Within HSE06 hybrid DFT, Ba₂ZnGa (space group P4/mmm, tetragonal) is found to have a unit cell volume of 138.9 Å³ and a number of formula units Z of 1. Within PET-OMAD-S+D3(BJ) (machine-learned potential), In₂SeS (space group P-6m2, hexagonal) is found to have a unit cell volume of 206.5 Å³, a number of formula units Z of 2 and a volume per atom of 25.82 Å³. Within r2SCAN meta-GGA, La₅IrIn₂ (space group Pbam, orthorhombic) is found to have a unit cell volume of 518.1 Å³ and a number of atoms in the cell of 16. BeAl2SnP4 (space group I-4) was studied in r2SCAN+rVV10, where its unit cell volume (Z = 2) equals 322.1 Å³. Within r2SCAN+rVV10, Sr₂SnPbBr₈ (space group C2/m, monoclinic) is found to have a unit cell volume (Z = 2) of 852.5 Å³ and a volume per atom of 35.52 Å³. NaCu₄Sb₂ (space group R-3m, rhombohedral) was studied in r2SCAN+rVV10, where its unit cell volume (hexagonal axes, 21 atoms) equals 387.9 Å³ and its volume per atom equals 18.47 Å³. Within r2SCAN meta-GGA, Ba₂Sr₃Pd (space group Immm, orthorhombic) is found to have a unit cell volume (12 atoms) of 612.8 Å³. Within r2SCAN meta-GGA, Pd₂NiIn (space group P4/mmm, tetragonal) is found to have a unit cell volume (Z = 1) of 59.99 Å³. Within optB88-vdW, TaMoS₂Te₂ (space group P3m1, trigonal) is found to have a unit cell volume of 138.2 Å³ and a number of formula units Z of 1. Within r2SCAN meta-GGA, LiTiAu6 (space group Fm-3m) is found to have a unit cell volume of 542.7 Å³, a number of atoms in the cell of 32 and a volume per atom of 16.96 Å³. Sc4AuAg2Cd (space group R-3m) was studied in DFT (PBEsol), where its unit cell volume (hexagonal axes, 24 atoms) equals 471.6 Å³. TeO2 (space group C2) was studied in DFT (PBEsol), where its unit cell volume (Z = 4) equals 181.6 Å³.